Formula; Space group; Method; Unit cell volume [Å³]; Number of atoms in the cell; Volume per atom [Å³]
Hf2Ti2AsSb; I4mm; DFT-PBEsol; 218.7; 12; 18.22